formula	space group	system	theory	remark	result
Cs2Cu3IrF12	R-3m	-	r2SCAN+U	-	mean Bader basin volume (Cs) 37.8 Å³; mean Bader basin volume (Cu) 9.1 Å³; mean Bader basin volume (Ir) 12.3 Å³; mean Bader basin volume (F) 14.5 Å³
pseudowollastonite-type SrSiO3	-	electrons	r2SCAN with spin–orbit coupling	-	highest power factor over relaxation time (300 K) 2.9 ×10¹⁰ W/(m K² s); highest power factor over relaxation time (600 K) 7.9 ×10¹⁰ W/(m K² s); highest power factor over relaxation time (900 K) 14 ×10¹⁰ W/(m K² s)
C2H6O6S2Zn	Cc, no. 9	-	r2SCAN+rVV10 shifted to the HSE06 gap	-	refractive index at long wavelengths 1.69; electronic permittivity 2.86; refractive index at 589 nm 1.71; birefringence at long wavelengths 0.039; birefringence at 589 nm 0.042; Abbe number 50
monoclinic GaTe	-	Br_Te center, 4i site at (0.04, 0, 0.33)	r2SCAN+rVV10 with HSE06 band edges	-	zero phonon line (hole capture at charge -1) 0.85 eV; relaxation energy (hole capture at charge -1) 0.63 eV; mean phonon energy (hole capture at charge -1) 8 meV; lower bound on the Huang Rhys factor (hole capture at charge -1) 76.0; classical barrier to nonradiative capture (hole capture at charge -1) 0.02 eV
Hf2Ni3Cu4	C2/m, no. 12	-	r2SCAN	-	volume 13 Å³/atom
Cs2TiP4O13	P-1, no. 2	-	HSE06	-	calculated band gap 4.5 eV
marcasite-type FeSe2	Pnnm	S on Se's site, in the growth that favours it most	r2SCAN with HSE06 band edges	-	formation energy with Fermi level in mid gap 0.18 eV
LaMgGa	Pnma, no. 62	-	r2SCAN	-	states at the Fermi level per eV per atom of its element (La 5d) 0.60; states at the Fermi level per eV per atom of its element (La 4f) 0.042; states at the Fermi level per eV per atom of its element (Ga 4s) 0.010; states at the Fermi level per eV per atom of its element (Ga 4p) 0.23
Ru (0001)/Nb2O5 (100) interface	-	-	r2SCAN+rVV10	this method failed a lab check: work of separation	work of separation 1.89 J/m²
a-AlO0.6N0.6/ML WSe2	-	-	r2SCAN with hybrid band edges	a learned potential made the glass; this method failed its lab check	electron barrier 1.141 eV; hole barrier 1.794 eV
BiSb2GaTe6	Cm	sheet, 3 layers	r2SCAN+D3(BJ)	-	cleavage energy 0.3 J/m2
NiPt5Zn6	P2/m	-	r2SCAN	-	unscreened plasma energy of free electrons 6.88 eV; least unscreened plasma energy over polarisations 6.09 eV; lowest plasmon 16.10 eV; plasmonic quality −ε1/ε2 at 633 nm 0.36; sunlight absorbed by an opaque piece 35 %; daylight through a 10 nm film 30 %